Simulation summary

Task: estimate the r²SCAN+U result for KCaMoF6 (P-31c).
Answer: 3p orbital population per K atom (occupied states) 6.0, mean energy of the filled potassium 3p states measured from the valence band edge -11.69 eV, 4d orbital population per Mo atom (occupied states) 3.8, mean energy of the filled molybdenum 4d states measured from the valence band edge -2.35 eV, 2p orbital population per F atom (occupied states) 5.7 and mean energy of the filled fluorine 2p states measured from the valence band edge -4.08 eV

Task: estimate the r²SCAN result for monoclinic Cu2O(SeO3).
Answer: 3d orbital population per Cu atom (occupied states) 9.2, mean energy of the filled copper 3d states measured from the valence band edge -2.28 eV, 4p orbital population per Se atom (occupied states) 2.1, mean energy of the filled selenium 4p states measured from the valence band edge -5.76 eV, 2p orbital population per O atom (occupied states) 4.9 and mean energy of the filled oxygen 2p states measured from the valence band edge -3.93 eV

Q: What does r²SCAN give for La6Pd2Ga (Immm)?
A: The 4s orbital population per Ga atom (occupied states) is 1.2, the centre of gravity of the occupied Ga 4s states with respect to the Fermi energy is -6.00 eV, the 4p orbital population per Ga atom (occupied states) is 2.1 and the centre of gravity of the occupied Ga 4p states with respect to the Fermi energy is -1.45 eV.

Task: estimate the r²SCAN result for Ba7Ca5 (C2/m).
Answer: 5p orbital population per Ba atom (occupied states) 6.0 and centre of gravity of the occupied Ba 5p states with respect to the Fermi energy -14.63 eV

Q: What does r²SCAN give for Mg2RhHg2 (I4/mmm)?
A: The 4d orbital population per Rh atom (occupied states) is 9.0, the centre of gravity of the occupied Rh 4d states with respect to the Fermi energy is -2.02 eV, the 5d orbital population per Hg atom (occupied states) is 10 and the centre of gravity of the occupied Hg 5d states with respect to the Fermi energy is -7.68 eV.

Task: estimate the r²SCAN+rVV10 result for C12H8Cl5NO (P-1).
Answer: 2p orbital population per C atom (occupied states) 2.6, mean energy of the filled carbon 2p states measured from the valence band edge -5.29 eV, 1s orbital population per H atom (occupied states) 0.6, mean energy of the filled hydrogen 1s states measured from the valence band edge -5.78 eV, 2p orbital population per O atom (occupied states) 4.7 and mean energy of the filled oxygen 2p states measured from the valence band edge -4.38 eV

Q: What does r²SCAN+rVV10 give for Mn2PdTe6 (P-31m)?
A: The 3d orbital population per Mn atom (occupied states) is 5.5, the centre of gravity of the occupied Mn 3d states with respect to the Fermi energy is -3.38 eV, the 4d orbital population per Pd atom (occupied states) is 9.1, the centre of gravity of the occupied Pd 4d states with respect to the Fermi energy is -3.86 eV, the 5s orbital population per Te atom (occupied states) is 1.9 and the centre of gravity of the occupied Te 5s states with respect to the Fermi energy is -11.47 eV.

Q: What does r²SCAN+rVV10 give for C20H10F2N2O2 (P21/c)?
A: The 2p orbital population per C atom (occupied states) is 2.6, the mean energy of the filled carbon 2p states measured from the valence band edge is -5.68 eV, the 1s orbital population per H atom (occupied states) is 0.6, the mean energy of the filled hydrogen 1s states measured from the valence band edge is -6.82 eV, the 2p orbital population per O atom (occupied states) is 4.6 and the mean energy of the filled oxygen 2p states measured from the valence band edge is -3.70 eV.

Task: estimate the r²SCAN result for pyrochlore Bi2Sn2O7 (Fd-3m).
Answer: 6s orbital population per Bi atom (occupied states) 1.9, mean energy of the filled bismuth 6s states measured from the valence band edge -8.13 eV, 6p orbital population per Bi atom (occupied states) 1.3, mean energy of the filled bismuth 6p states measured from the valence band edge -3.59 eV, 5s orbital population per Sn atom (occupied states) 0.6 and mean energy of the filled tin 5s states measured from the valence band edge -6.35 eV

Q: What does r²SCAN give for FeCo2Zn (P4/mmm)?
A: The 3d orbital population per Fe atom (occupied states) is 6.7, the centre of gravity of the occupied Fe 3d states with respect to the Fermi energy is -2.97 eV, the 3d orbital population per Co atom (occupied states) is 7.9, the centre of gravity of the occupied Co 3d states with respect to the Fermi energy is -2.04 eV, the 3d orbital population per Zn atom (occupied states) is 10 and the centre of gravity of the occupied Zn 3d states with respect to the Fermi energy is -7.23 eV.

Q: What does r²SCAN give for Tl2Cr2VSe6 (C2/m)?
A: The 6s orbital population per Tl atom (occupied states) is 1.8, the centre of gravity of the occupied Tl 6s states with respect to the Fermi energy is -5.05 eV, the 6p orbital population per Tl atom (occupied states) is 1.0, the 3d orbital population per Cr atom (occupied states) is 4.7, the centre of gravity of the occupied Cr 3d states with respect to the Fermi energy is -2.15 eV and the 3d orbital population per V atom (occupied states) is 3.6.

Task: estimate the r²SCAN result for Tutton salt Tl2Zn(SeO4)2·6H2O.
Answer: 6s orbital population per Tl atom (occupied states) 2.0, mean energy of the filled thallium 6s states measured from the valence band edge -2.23 eV, 6p orbital population per Tl atom (occupied states) 0.4, mean energy of the filled thallium 6p states measured from the valence band edge -2.35 eV, 3d orbital population per Zn atom (occupied states) 10 and mean energy of the filled zinc 3d states measured from the valence band edge -3.49 eV

Q: What does r²SCAN give for AuIrS2 (P2/c)?
A: The 5d orbital population per Au atom (occupied states) is 9.6, the mean energy of the filled gold 5d states measured from the valence band edge is -3.75 eV, the 5d orbital population per Ir atom (occupied states) is 7.6, the mean energy of the filled iridium 5d states measured from the valence band edge is -3.19 eV, the 3p orbital population per S atom (occupied states) is 4.4 and the mean energy of the filled sulfur 3p states measured from the valence band edge is -4.93 eV.

Q: What does r²SCAN give for Sc2ZnIn (Fm-3m)?
A: The 3d orbital population per Sc atom (occupied states) is 2.0, the centre of gravity of the occupied Sc 3d states with respect to the Fermi energy is -1.60 eV, the 3d orbital population per Zn atom (occupied states) is 9.9, the centre of gravity of the occupied Zn 3d states with respect to the Fermi energy is -7.34 eV, the 5s orbital population per In atom (occupied states) is 1.3 and the centre of gravity of the occupied In 5s states with respect to the Fermi energy is -6.19 eV.

Task: estimate the r²SCAN result for La3Ni4Si2 (C2/m).
Answer: 5d orbital population per La atom (occupied states) 2.3, centre of gravity of the occupied La 5d states with respect to the Fermi energy -2.27 eV, 4f orbital population per La atom (occupied states) 0.2, centre of gravity of the occupied La 4f states with respect to the Fermi energy -1.71 eV, 3d orbital population per Ni atom (occupied states) 8.9 and centre of gravity of the occupied Ni 3d states with respect to the Fermi energy -2.01 eV

Task: estimate the r²SCAN result for LiLaGeO4 (Pbcn).
Answer: 5d orbital population per La atom (occupied states) 1.1, mean energy of the filled lanthanum 5d states measured from the valence band edge -2.34 eV, 4f orbital population per La atom (occupied states) 0.2, mean energy of the filled lanthanum 4f states measured from the valence band edge -1.43 eV, 4s orbital population per Ge atom (occupied states) 0.6 and mean energy of the filled germanium 4s states measured from the valence band edge -6.20 eV

Task: estimate the r²SCAN+rVV10 result for SiAsS (P-1).
Answer: 3p orbital population per Si atom (occupied states) 2.3, 4s orbital population per As atom (occupied states) 1.7, mean energy of the filled arsenic 4s states measured from the valence band edge -10.04 eV, 4p orbital population per As atom (occupied states) 3.4, mean energy of the filled arsenic 4p states measured from the valence band edge -2.95 eV and 3p orbital population per S atom (occupied states) 4.6

Q: What does r²SCAN give for Cu2FeTi3S8 (R-3m)?
A: The 3p orbital population per S atom (occupied states) is 4.7 and the centre of gravity of the occupied S 3p states with respect to the Fermi energy is -3.92 eV.

Q: What does r²SCAN+rVV10 give for Tl2PbIn2Cl6 (C2/m)?
A: The 6s orbital population per Tl atom (occupied states) is 1.9, the mean energy of the filled thallium 6s states measured from the valence band edge is -4.15 eV, the 6p orbital population per Tl atom (occupied states) is 0.7, the 6s orbital population per Pb atom (occupied states) is 2.0, the mean energy of the filled lead 6s states measured from the valence band edge is -7.01 eV and the 6p orbital population per Pb atom (occupied states) is 1.2.

Task: estimate the r²SCAN+rVV10 result for CsMg4BiSb2 (P4/mmm).
Answer: 5s orbital population per Sb atom (occupied states) 1.8, mean energy of the filled antimony 5s states measured from the valence band edge -8.47 eV, 5p orbital population per Sb atom (occupied states) 4.8 and mean energy of the filled antimony 5p states measured from the valence band edge -1.39 eV

Task: estimate the r²SCAN+rVV10 result for Ba2PbB2S6 (C2/m).
Answer: 5p orbital population per Ba atom (occupied states) 6.0, mean energy of the filled barium 5p states measured from the valence band edge -12.54 eV, 6s orbital population per Pb atom (occupied states) 1.9, mean energy of the filled lead 6s states measured from the valence band edge -7.15 eV, 6p orbital population per Pb atom (occupied states) 1.5 and 2p orbital population per B atom (occupied states) 2.3

Q: What does r²SCAN give for Mg4Rh7Ge6 (Im-3m)?
A: The 4d orbital population per Rh atom (occupied states) is 8.5, the centre of gravity of the occupied Rh 4d states with respect to the Fermi energy is -2.42 eV, the 4s orbital population per Ge atom (occupied states) is 1.5, the centre of gravity of the occupied Ge 4s states with respect to the Fermi energy is -8.86 eV, the 4p orbital population per Ge atom (occupied states) is 3.0 and the centre of gravity of the occupied Ge 4p states with respect to the Fermi energy is -3.38 eV.

Task: estimate the r²SCAN+U+rVV10 result for Cs2RbCr2Br7 (I4/mmm).
Answer: 4p orbital population per Br atom (occupied states) 5.6 and centre of gravity of the occupied Br 4p states with respect to the Fermi energy -3.32 eV

Q: What does r²SCAN give for HfPdIn5 (P4/mmm)?
A: The 5p orbital population per In atom (occupied states) is 2.0 and the centre of gravity of the occupied In 5p states with respect to the Fermi energy is -3.94 eV.